Simulation summary

Calculations on MgPdCuGa (F-43m) with rVV10+SOC yield a lowest optical phonon at the zone centre (negative if imaginary) of 103.6 cm⁻¹.
With r2SCAN, we obtain for HgCd4Se5 (I-4) a lowest optical phonon at the zone centre (negative if imaginary) of 33.74 cm⁻¹.
Calculations on NaLuSe2 (R-3m) with HSE06 yield a lowest optical phonon at the zone centre (negative if imaginary) of 108.4 cm⁻¹.
With PET-OMat-S (machine-learned potential), we obtain for WPt2 (Immm) a lowest optical phonon at the zone centre (negative if imaginary) of 99.37 cm⁻¹.
With SevenNet-l3i5+D3(BJ) (machine-learned potential), we obtain for LuZn3InO6 (R3m) a lowest optical phonon at the zone centre (negative if imaginary) of 45.58 cm⁻¹.
With r2SCAN, we obtain for Zr2InN (R-3m) a lowest optical phonon at the zone centre (negative if imaginary) of 89.34 cm⁻¹, a resistivity from phonons at 300 K (in the basal plane) of 29.33 μΩ cm, a resistivity from phonons at 300 K (along c) of 34.15 μΩ cm, an electron-phonon coupling constant λ of 0.445 and an electrons' mean free path at 300 K of 6.576 nm.
With SevenNet-l3i5 (machine-learned potential), we obtain for NbMnPt2 (I4/mmm) (remark: not the ground state) a lowest optical phonon at the zone centre (negative if imaginary) of 83.20 cm⁻¹.
Calculations on TiGa2Al (I-4m2) with HSE06 yield a lowest optical phonon at the zone centre (negative if imaginary) of 130.3 cm⁻¹.